{"compound": "CdHgTe2", "space_group": "Pnma", "method": "DFT (r2SCAN)", "volume of the unit cell [Å³]": 662.9, "number of formula units Z": 4}
{"compound": "2H-GaP", "method": "DFT-PBE", "volume of the unit cell (4 atoms) [Å³]": 83.35}
{"compound": "Sr₄Te₃", "space_group": "R-3m", "method": "DFT-PBEsol", "volume of the unit cell (hexagonal axes) [Å³]": 830.0, "number of atoms in the cell": 21}
{"compound": "CaMg₄Ge₃", "space_group": "P4/mmm", "method": "TM", "volume of the unit cell [Å³]": 171.0, "number of atoms in the cell": 8}